Formula, Symmetry, Case, Theory, Adsorption energy of whole N2 in RPBE [eV]
Fe2TiAl, Fm-3m, (100) surface, RPBE, -1.16